## AlPd₂Ti₂Sb (No. 122), missing Pd atom, at the allowed chemical potentials that minimize its formation energy
r2SCAN with HSE06 band edges results
remark: further charges may be stable
formation energy in the +2 charge state with the Fermi level at the valence band maximum: 2.27 eV
formation energy in the +1 charge state with the Fermi level at the valence band maximum: 1.91 eV
formation energy in the 0 charge state with the Fermi level at the valence band maximum: 2.11 eV
formation energy in the -3 charge state with the Fermi level at the valence band maximum: 4.79 eV
formation energy in the -4 charge state with the Fermi level at the valence band maximum: 6.00 eV

## RhAlW₂ (No. 25)
PBEsol results
lowest zone-center optical phonon frequency (negative if imaginary): -42.62 cm^-1

## NpPb₂RbI₈ (No. 10)
r2SCAN+U results
average QTAIM atomic volume of Rb: 29.4 Å^3
average QTAIM atomic volume of Pb: 28.4 Å^3
average QTAIM atomic volume of Np: 24.0 Å^3
average QTAIM atomic volume of I: 55.2 Å^3

## Zr2NbRh (P4/mmm), on the lattice of Zr2NbAu
r2SCAN results
ρ0λ within the basal plane: 8.124 10⁻¹⁶ Ω m²
ρ0 × λ (∥ c): 12.08 10⁻¹⁶ Ω m²